Computed values

We ran r2SCAN on Bi2MgPdO6 (P21/c) (T/K = 300) and found that its lattice contribution to the thermal conductivity is 3.4 W/(m K), its isotopically pure lattice thermal conductivity is 3.4 W/(m K), its lattice thermal conductivity at a crystallite size of 100 nm is 2.4 W/(m K), its thermal diffusivity of the lattice is 1.3 mm²/s, its volumetric heat capacity at constant volume is 2.70 MJ/(m³ K) and its heat-capacity-weighted mean anharmonic linewidth relative to frequency (%) is 3.3. We ran r2SCAN on Cu3VTeS3 (R3m) (at 600 K) and found that its lattice thermal conductivity along the a axis is 3.4 W/(m K), its κ_L,b is 3.4 W/(m K) and its κ_lat (c axis) is 3.6 W/(m K). We ran r2SCAN on ordered Mg0.5Hg0.5S (Pna21) (T/K = 300) and found that its lattice thermal conductivity along the a axis is 0.92 W/(m K), its κ_L,b is 1.0 W/(m K) and its κ_lat (c axis) is 0.98 W/(m K). When PdP2O6 (Pmna) (T/K = 300) is calculated with r2SCAN, the lattice contribution to the thermal conductivity is 15 W/(m K), the isotopically pure lattice thermal conductivity is 16 W/(m K), the lattice thermal conductivity at a crystallite size of 100 nm is 9.3 W/(m K), the thermal diffusivity of the lattice is 8.1 mm²/s, the volumetric heat capacity at constant volume is 1.89 MJ/(m³ K) and the heat-capacity-weighted mean anharmonic linewidth relative to frequency (%) is 1.0. We ran r²SCAN+U on BaMnP2O7 (P21/c) (T/K = 300) and found that its lattice thermal conductivity along the a axis is 1.5 W/(m K), its κ_L,b is 1.6 W/(m K) and its κ_lat (c axis) is 1.0 W/(m K). When Ca3GeN3 (R-3) (T/K = 600) is calculated with r2SCAN, the lattice thermal conductivity along the a axis is 3.6 W/(m K), the κ_L,b is 3.6 W/(m K) and the κ_lat (c axis) is 3.2 W/(m K). When Zn4MnS5 (P3m1) (at 600 K) is calculated with r2SCAN, the lattice contribution to the thermal conductivity is 7.8 W/(m K), the isotopically pure lattice thermal conductivity is 7.9 W/(m K), the lattice thermal conductivity at a crystallite size of 100 nm is 4.0 W/(m K), the thermal diffusivity of the lattice is 3.8 mm²/s, the volumetric heat capacity at constant volume is 2.02 MJ/(m³ K) and the heat-capacity-weighted mean anharmonic linewidth relative to frequency (%) is 4.3. We ran r2SCAN on Gd2WO6 (P212121) (T/K = 600) and found that its lattice thermal conductivity along the a axis is 1.8 W/(m K), its κ_L,b is 1.8 W/(m K) and its κ_lat (c axis) is 1.9 W/(m K). When KInTe2 (I4/mcm) (T/K = 300) is calculated with r²SCAN+rVV10, the lattice thermal conductivity along the a axis is 1.1 W/(m K), the κ_L,b is 1.1 W/(m K) and the κ_lat (c axis) is 3.1 W/(m K). We ran r²SCAN+rVV10 on 3R-MoSeS (R3m) (T/K = 300) and found that its lattice thermal conductivity along the a axis is 68 W/(m K), its κ_L,b is 68 W/(m K) and its κ_lat (c axis) is 3.3 W/(m K). In experiments on V2O5 (Pmmn), the thermal conductivity is 4.4 W/(m K) (298 K). We ran r2SCAN on zeta-V2O5 (C2/m) (at 300 K) and found that its lattice contribution to the thermal conductivity is 4.9 W/(m K), its isotopically pure lattice thermal conductivity is 4.9 W/(m K), its lattice thermal conductivity at a crystallite size of 100 nm is 3.5 W/(m K), its thermal diffusivity of the lattice is 2.1 mm²/s, its volumetric heat capacity at constant volume is 2.38 MJ/(m³ K) and its heat-capacity-weighted mean anharmonic linewidth relative to frequency (%) is 2.6. We ran r²SCAN+rVV10 on LiZnPSe4 (I-4) (T/K = 300) and found that its lattice contribution to the thermal conductivity is 2.6 W/(m K), its isotopically pure lattice thermal conductivity is 2.6 W/(m K), its lattice thermal conductivity at a crystallite size of 100 nm is 1.7 W/(m K), its thermal diffusivity of the lattice is 1.7 mm²/s, its volumetric heat capacity at constant volume is 1.54 MJ/(m³ K) and its heat-capacity-weighted mean anharmonic linewidth relative to frequency (%) is 2.4.